Calculated properties

r²SCAN run on zirconium nickel phosphide (Zr₂Ni₂P₃) (C2/m) finished: C44 = 112 GPa, C55 = 98.9 GPa, C66 = 74.4 GPa, C15 = -18.5 GPa, C25 = 7.5 GPa, C35 = -38.1 GPa
r²SCAN run on HfTa4B6 (Cmmm) finished: C44 = 258 GPa, C55 = 280 GPa, C66 = 224 GPa
r²SCAN run on Pr₃Si₂S₈I (C2/c) finished: C44 = 30.8 GPa, C55 = 17.4 GPa, C66 = 30.0 GPa, C15 = 0.3 GPa, C25 = -7.7 GPa, C35 = -11.6 GPa
r²SCAN run on zinc phosphide (ZnP₃) (Pmmn) finished: C11 = 228 GPa, C12 = 16.2 GPa, C13 = 46.4 GPa, C22 = 178 GPa, C23 = 48.3 GPa, C33 = 104 GPa